First-principles data

Calculations on SiGe [P-3m1] (+1.2% uniaxial strain along [0001]) with DFT-PBEsol yield a volume of 21.4 Å3/atom.